Simulation summary

WZ InP, uniaxial [1-100] strain of -0.75% by SCAN+rVV10 → energy relative to the unstrained cell 0.554 meV/atom, uniaxial stress, positive in tension -0.722 GPa
Hf<sub>5</sub>Pt<sub>3</sub> in #115, uniaxial [001] strain of +3% by PET-MAD-S 1.6 (machine-learned potential) → energy relative to the unstrained cell 10.85 meV/atom, uniaxial stress, positive in tension 6.281 GPa
Pb<sub>2</sub>SnSTe<sub>2</sub> in #156, (0001) biaxial strain, ε = +0.8% by r²SCAN → energy relative to the unstrained cell 0.834 meV/atom, mean in-plane stress, positive in tension 0.532 GPa
BaSiO<sub>3</sub> in #166, ε = -4.5% along [1-100], all other strain components zero by r2SCAN+D4 → energy relative to the unstrained cell 23.57 meV/atom, uniaxial stress, positive in tension -15.11 GPa
B<sub>2</sub>AsN in #115, (001) biaxial strain, ε = +1.5% by MACE-MPA-0 (machine-learned potential) (remark: doubtful: it relaxed to a cell whose proportions differ from the given one's by over 8%) → energy relative to the unstrained cell 3.330 meV/atom, mean in-plane stress, positive in tension 3.714 GPa
TaW7 in P4/mmm, +2% biaxial strain in the (100) plane, other dimensions held by PET-MAD-S 1.6 (machine-learned potential) → energy relative to the unstrained cell 20.18 meV/atom, mean in-plane stress, positive in tension 9.589 GPa
K2S2O5 in P21/m, -1.5% biaxial strain in the (001) plane by r²SCAN → energy relative to the unstrained cell 1.514 meV/atom, mean in-plane stress, positive in tension -0.926 GPa
BaSnF6 in R-3m, +2% uniaxial strain along [11-20] by SevenNet-0 (machine-learned potential) → energy relative to the unstrained cell 0.934 meV/atom, uniaxial stress, positive in tension 0.916 GPa
YNbSe<sub>4</sub> in #15, (010) plane strained biaxially by +2%, remaining dimensions unchanged by PET-MAD-S 1.6 (machine-learned potential) → energy relative to the unstrained cell 9.804 meV/atom, mean in-plane stress, positive in tension 3.026 GPa
MgCu<sub>5</sub>S<sub>5</sub>Se in #156, (0001) biaxial strain, ε = -0.75% by MACE-MPA-0 (machine-learned potential) → energy relative to the unstrained cell 0.776 meV/atom, mean in-plane stress, positive in tension -0.856 GPa
TiVRh in #13, (001) biaxial strain, ε = -1.5% by PET-OMAD-S (machine-learned potential) → energy relative to the unstrained cell 5.175 meV/atom, mean in-plane stress, positive in tension -3.908 GPa
Ta<sub>2</sub>W<sub>3</sub>N<sub>5</sub> in #38, (001) biaxial strain, ε = +2% by PET-OMat-S (machine-learned potential) → energy relative to the unstrained cell 18.13 meV/atom, mean in-plane stress, positive in tension 13.08 GPa
Sb4Te3 in R-3m, -1.5% uniaxial strain along [11-20] by PBEsol → energy relative to the unstrained cell 1.205 meV/atom, uniaxial stress, positive in tension -0.783 GPa
Cs<sub>2</sub>SeI<sub>4</sub> in #139, (001) plane strained biaxially by +2.4%, remaining dimensions unchanged by r²SCAN → energy relative to the unstrained cell 2.890 meV/atom, mean in-plane stress, positive in tension 0.340 GPa
zinc-blende InSb in F-43m, +1.6% biaxial strain in the (110) plane, other dimensions held by LDA → energy relative to the unstrained cell 5.452 meV/atom, mean in-plane stress, positive in tension 1.641 GPa
HoSCl in Pmmn, -0.75% uniaxial strain along [001] by rev-vdW-DF2 (remark: doubtful) → energy relative to the unstrained cell 0.233 meV/atom
CaSn2 in P-3m1, +4.5% uniaxial strain along [11-20], other dimensions held by HISS (remark: doubtful) → energy relative to the unstrained cell 14.48 meV/atom
ilmenite CdSnO<sub>3</sub>, uniaxial [11-20] strain of -0.75% by LDA → energy relative to the unstrained cell 0.395 meV/atom, uniaxial stress, positive in tension -1.305 GPa
L12 TiPd<sub>3</sub>, (111) biaxial strain, ε = -2.4% by LDA → energy relative to the unstrained cell 25.27 meV/atom, mean in-plane stress, positive in tension -12.69 GPa
SiO<sub>2</sub> in #122, uniaxial [110] strain of +3% by SCAN+rVV10 → energy relative to the unstrained cell 1.781 meV/atom, uniaxial stress, positive in tension 1.513 GPa
Cd<sub>3</sub>HgZn<sub>2</sub>Te<sub>6</sub> in #8, (100) plane strained biaxially by +3%, remaining dimensions unchanged by Stillinger-Weber (force field) → energy relative to the unstrained cell 17.74 meV/atom, mean in-plane stress, positive in tension 2.831 GPa
CsI<sub>2</sub> in #12, (100) biaxial strain, ε = +1% by LDA → energy relative to the unstrained cell 0.627 meV/atom, mean in-plane stress, positive in tension 0.213 GPa
stannite Cu<sub>2</sub>CdSnTe<sub>4</sub>, uniaxial [001] strain of -0.8% by MACE-MPA-0 (machine-learned potential) → energy relative to the unstrained cell 0.161 meV/atom, uniaxial stress, positive in tension -0.203 GPa
Ag<sub>3</sub>Al<sub>5</sub> in #8, (001) biaxial strain, ε = +1% by EAM (force field) → energy relative to the unstrained cell 1.392 meV/atom, mean in-plane stress, positive in tension 1.277 GPa